DFT results

PBEsol predicts that RhNi4 (I4/m) has a cell volume V of 111.2 Å³, a number of atoms in the cell of 10 and a volume per atom of 11.12 Å³. r2SCAN+rVV10 predicts that Y3P2Te (P-3m1) has a cell volume V of 147.9 Å³ and a number of atoms in the cell of 6.